First-principles data

[DFT-r2SCAN] monoclinic Fe-Ni compound Fe₇Ni₃ (space group C2/m): nearest neighbours (Fe–Ni) = 2.43 Å, nearest neighbours (Fe–Fe) = 2.45 Å
[r2SCAN+rVV10] trigonal La₂O₂S(011̄1) deposited on rhombohedral RbDyS₂(101̄1): work of separation = 0.93 J/m², shortest distance across = 2.24 Å, interface dipole = 0.48 eV
[PBEsol+DMFT] tetragonal NiO (nickel oxide) (space group I4/m): largest lasting moment of a d shell in the paramagnet = 1.827 μB, largest instantaneous moment of a d shell = 1.877 μB
[DFT-HSE06] monoclinic C₁₄H₈Cl₂CuO₄ (space group P2₁/c): theoretical band gap = 2.75 eV